DFT results

Within GGA-PBE, LuTaO4 (space group P-4m2) is found to have a unit cell volume of 68.89 Å³ and a number of formula units Z of 1.

AuCu (space group Pm-3m) was studied in r2SCAN meta-GGA, where its unit cell volume (Z = 1) equals 29.04 Å³ and its volume per atom equals 14.52 Å³.

sodium aluminum dioxide (space group I-42d) was studied in r2SCAN meta-GGA, where its unit cell volume equals 194.1 Å³ and its number of atoms in the cell equals 16.

NaNiH3 (space group Pm-3m) was studied in GGA-PBE, where its unit cell volume equals 39.40 Å³, its number of formula units Z equals 1 and its volume per atom equals 7.880 Å³.

LuScAg4O8 (space group I-4) was studied in SevenNet-0 (machine-learned potential), where its unit cell volume (Z = 2) equals 335.5 Å³.

Within r2SCAN meta-GGA, Ca2ScNbO6 (space group P21/c) is found to have a unit cell volume of 243.6 Å³ and a number of atoms in the cell of 20.

Ga2NSb (space group P3m1) was studied in DFT-LDA, where its unit cell volume equals 74.14 Å³ and its number of atoms in the cell equals 4.

Within r2SCAN+rVV10, Na2HgPtI6 (space group P1) is found to have a unit cell volume (10 atoms) of 360.8 Å³.

Within r2SCAN+rVV10, Cs3Ge3BrCl8 (space group Cm) is found to have a unit cell volume of 937.5 Å³ and a number of atoms in the cell of 30.

Within r2SCAN meta-GGA, C14 Laves phase TiCr2 is found to have a unit cell volume of 158.9 Å³, a number of atoms in the cell of 12 and a volume per atom of 13.24 Å³.

Within r2SCAN meta-GGA, La4Al3O10 (space group I4/mmm) is found to have a unit cell volume of 395.8 Å³, a number of atoms in the cell of 34 and a volume per atom of 11.64 Å³.

Within HSE06 hybrid DFT, lanthanum copper oxysulfide (space group P4/nmm) is found to have a unit cell volume of 135.9 Å³, a number of atoms in the cell of 8 and a volume per atom of 16.99 Å³.

Within PET-OMAD-S (machine-learned potential), Nb3W (space group Fm-3m) is found to have a unit cell volume (16 atoms) of 272.1 Å³ and a volume per atom of 17.01 Å³.

Within GFN1-xTB (tight binding), titanium(IV) oxide (space group Fd-3m) is found to have a unit cell volume of 508.5 Å³, a number of formula units Z of 8 and a volume per atom of 21.19 Å³.

Al7TiMo8O24 (space group Pm) was studied in r2SCAN+U, where its unit cell volume equals 484.0 Å³ and its number of atoms in the cell equals 40.

Within PET-OMat-S (machine-learned potential), Mg2AgSn2 (space group I4_1/amd) is found to have a unit cell volume of 484.7 Å³ and a number of atoms in the cell of 20.

SrAu3Ga (space group P4/nmm) was studied in SevenNet-0 (machine-learned potential), where its unit cell volume equals 230.2 Å³ and its number of formula units Z equals 2.

Within GFN1-xTB (tight binding), B5PAs3Sb (space group R3m) is found to have a unit cell volume (hexagonal axes, Z = 3) of 404.9 Å³ and a volume per atom of 13.50 Å³.

Within r2SCAN meta-GGA, Rb2KInSb2 (space group Ibam) is found to have a unit cell volume of 994.8 Å³ and a number of atoms in the cell of 24.

Within DFT-LDA, C3H5P3O8 (space group Cmc21) is found to have a unit cell volume of 729.5 Å³ and a number of formula units Z of 4.

AuAg2In (space group P-3m1) was studied in GGA-PBE, where its unit cell volume (4 atoms) equals 77.10 Å³.

Pb2ZrTiO6 (space group Fm-3m) was studied in r2SCAN meta-GGA, where its unit cell volume (40 atoms) equals 530.0 Å³ and its volume per atom equals 13.25 Å³.

Within GGA-PBEsol, Zr3As4 (space group I-43d) is found to have a unit cell volume of 526.2 Å³ and a number of atoms in the cell of 28.

Au2PdIn (space group I4/mmm) was studied in optB88-vdW, where its unit cell volume (8 atoms) equals 144.5 Å³.